DFT results

At the PBEsol level, a neutral vacant chlorine site (next to 3 Cd) in a sheet of MgCd2Cl6 (27 atoms per supercell) (remark: doubtful) shows an ionization energy of 5.3 eV. According to r2SCAN+rVV10, C5H4CuO4 [P41212, No. 92] has an electron density of states mass of 11 m_e, an effective density of conduction states at 300 K of 9.2e+20 per cm³, a distance to the next conduction band of its spin of 0.03 eV, a hole mass of 14 m_e, a hole density of states mass of 9.7 m_e and an effective density of valence states at 300 K of 7.6e+20 per cm³. At the r2SCAN level, PtSnS [Pca21] (at 600 K) shows a lattice thermal conductivity within one 100 nm grain (a) of 4.0 W/(m K), a lattice thermal conductivity within one 100 nm grain (b) of 3.3 W/(m K) and a lattice thermal conductivity within one 100 nm grain (c) of 4.6 W/(m K). At the r2SCAN level, Ti2NbZn6 [P6/mmm, No. 191] shows a log moment slope with log volume of 3.40 and a hydrostatic bulk modulus of 124 GPa. According to SOGGA11, Sr substituting for Ba in Ba2Au3SnSb4 [C222] (1 in 6) has a density of states within about 0.4 eV of the Fermi level of 0.318 states/eV per atom. According to r2SCAN, TlZn4Sb3O12 [R3, No. 146] has a gap slope with pressure of 41.5 meV/GPa, a calculated gap slope with log volume of -5.41 eV, a calculated least direct gap slope with log volume of -5.13 eV and a hydrostatic bulk modulus of 130 GPa. At the r2SCAN+rVV10 level, Y4SbSe2 [Cmcm, No. 63] shows a plasma frequency of 2.08 eV, a rms Fermi velocity of 2.71 ×10⁵ m/s, a resistivity times mean free path of 34.2 ×10⁻¹⁶ Ω m², a lowest plasma frequency of 1.97 eV, a highest plasma frequency of 2.15 eV and a resistivity times mean free path along best axis of 31.9 ×10⁻¹⁶ Ω m². According to HISS, LaAg2Al2 [I4/mmm] has a density of states within about 0.2 eV of the Fermi level of 0.442 states/eV per atom.